Simulation summary

## Br6CaCs2Sr (space group Fm-3m, no. 225)
r2SCAN+rVV10 results
unit cell volume (40 atoms): 1545 Å³

## BiK2Na (space group F-43m, no. 216)
MACE-MPA-0 (machine-learned potential) results
unit cell volume (Z = 4): 573.5 Å³

## Ni3O4Zn (space group Pm-3m, no. 221)
r2SCAN results
remark: not the ground state; doubtful
unit cell volume: 74.65 Å³
number of atoms in the cell: 8
volume per atom: 9.332 Å³

## Hf2TaSe4Te2 (space group P3m1)
HSE06+D3(BJ) results
unit cell volume (Z = 1): 214.5 Å³